Simulation summary

According to LDA, ordered Zr$_{0.5}$Ti$_{0.5}$O$_2$ [#115] has a cell volume V of 60.76 Å³ and a number of atoms in the cell of 6. At the r²SCAN level, CaCoGa2Al4 [P4/mmm] shows a unit cell volume of 140.2 Å³, a number of formula units Z of 1 and a volume per atom of 17.53 Å³. According to r2SCANh, K$_2$AgAuS$_2$ [#12] has a cell volume (12 atoms) of 361.7 Å³. According to GGA-PBEsol, VMo [P4/nmm] has a cell volume of 56.27 Å³, a number of atoms in the cell of 4 and a volume per atom of 14.07 Å³. At the r²SCAN level, LaY$_5$NiCuGe$_4$ [#13] shows a cell volume (Z = 2) of 552.5 Å³. According to HSE06, BiAlO$_3$ [#11] has a unit cell volume (10 atoms) of 131.8 Å³. At the GGA-PBEsol level, VWN [#129] shows a cell volume V of 65.45 Å³ and a number of atoms in the cell of 6. At the HSE06 level, Sr$_7$Ag$_8$Be(AsO$_4$)$_8$ [#1] shows a unit cell volume of 846.7 Å³ and a number of formula units Z of 1. At the r²SCAN level, ReIr$_3$ [#194] shows a cell volume V (8 atoms) of 114.0 Å³. According to GGA-PBEsol, ZrNi$_4$Sn [#216] has a cell volume V (24 atoms) of 319.5 Å³. According to r2SCAN+rVV10, Nb$_2$Pt$_6$B [#140] has a unit cell volume of 545.8 Å³ and a number of atoms in the cell of 36. At the r²SCAN level, La8O8Te3Se [P4/mmm] shows a volume of the conventional unit cell (20 atoms) of 440.4 Å³. At the r²SCAN level, NaAgI2 [P4/nmm] shows a volume of the unit cell of 247.7 Å³ and a number of atoms in the cell of 8. At the r2SCAN+SOC level, LaAg$_2$Al$_2$ [#139] shows a volume of the conventional unit cell of 214.9 Å³, a number of atoms in the cell of 10 and a volume per atom of 21.49 Å³. At the r²SCAN level, Pt$_4$CoNi$_3$Ga$_4$ [#2] shows a unit cell volume (Z = 1) of 160.3 Å³. At the SevenNet-0 (machine-learned potential) level, YPt2CdP [P4/nmm] (remark: doubtful: it relaxed to a cell whose proportions differ from the given one's by over 8%) shows a unit cell volume (Z = 2) of 199.6 Å³.